formula, space group, functional, remark, result
Ca2MnSi2O7, "P-421m, no. 113", HSE06, -, magnetic moment 0.00 μB per formula unit
ScFeAl2, P4/mmm, GGA-PBEsol, doubtful: it relaxed to a cell whose proportions differ from the given one's by over 8%, magnetic moment 0.32 μB per formula unit
Eu5Rh2, "C2/c, no. 15", r2SCAN+rVV10, -, total moment μ_tot 36.12 μB per formula unit
scheelite-type YVO4, I41/a, r2SCAN+rVV10, -, net moment per formula unit 0.00 μB
Y3Au3Bi4, "P3m1, no. 156", r2SCAN+rVV10, -, total spin moment per formula unit 0.00 μB
Sr23PbHf4O32, "Cmmm, no. 65", r²SCAN, -, total spin moment 0.00 μB per formula unit
Fe2Co3Ga, "P-3m1, no. 164", r²SCAN, -, net moment per formula unit 10.0 μB
LiB, Fd-3m, r²SCAN, -, net magnetic moment 0.00 μB per formula unit
VNi2Pd, "P4/mmm, no. 123", GGA-PBEsol, another spin order may be lower, net moment 1.09 μB/formula unit
CuMnCl3I, P1, r2SCANh, another spin order may be lower, magnetic moment 4.00 μB per formula unit
BaVF6, "R-3m, no. 166", r2SCAN+rVV10, another spin order may be lower, magnetic moment 1.00 μB per formula unit
Ca3BN3, "P4/mmm, no. 123", r²SCAN, -, net magnetic moment 0.00 μB per formula unit
LiBa4Y2Cu5O14, "Fmm2, no. 42", r²SCAN, -, net magnetic moment 0.02 μB per formula unit
TiVO4, Pnc2, AM05, -, total spin moment per formula unit 1.00 μB
TiFe2Ir, "F-43m, no. 216", r²SCAN, -, total magnetic moment 5.0 μB per formula unit
monazite-type strontium selenate, -, r²SCAN, -, magnetic moment 0.00 μB per formula unit
Ruddlesden–Popper Sr3V2O7, -, r2SCAN+U, the magnetic order is undecided, net moment 0.00 μB/formula unit
FeCo3, Pmm2, GGA-PBEsol, another spin order may be lower, magnetic moment 7.24 μB per formula unit
La3Sn, Pm-3m, r²SCAN, the magnetic order is undecided, total moment μ_tot 0.82 μB per formula unit
manganese monosulfide, "P63/mmc, no. 194", LDA, not the ground state; doubtful: it relaxed to a cell whose proportions differ from the given one's by over 8%, magnetic moment per formula unit 1.83 μB
La4PdNiO8, "C2/m, no. 12", r²SCAN, not the ground state, net moment per formula unit 1.90 μB
Ac2MnSnS6, "P21/c, no. 14", r²SCAN, -, total magnetic moment 0.00 μB/formula unit
Tm3P2, "P-3m1, no. 164", r2SCAN+rVV10, 4f moments left out, magnetic moment 0.00 μB per formula unit
BeV4O9, P4/n, r2SCAN+U, -, magnetic moment 0.00 μB/formula unit
Y3MgC, Pm-3m, r²SCAN, -, net magnetic moment 1.09 μB per formula unit
SnSi6, "P21/m, no. 11", r²SCAN, -, magnetic moment 0.00 μB/formula unit
KBa2CoO5, "P-1, no. 2", r2SCAN+U, -, total spin moment 5.00 μB per formula unit
Y7ScO12, "C2/c, no. 15", r²SCAN, -, net magnetic moment 0.00 μB/formula unit
AlB2-type CrB2, P6/mmm, AM05, -, net moment per formula unit 0.21 μB
antiferroelectric sodium cyanide, "Pmmn, no. 59", r²SCAN, -, magnetic moment 0.00 μB per formula unit
KMgCr2F9, "P3m1, no. 156", r2SCAN+U, -, magnetic moment 0.00 μB per formula unit
Mn2NbAl, Fm-3m, GGA-PBEsol, -, total magnetic moment per formula unit 1.99 μB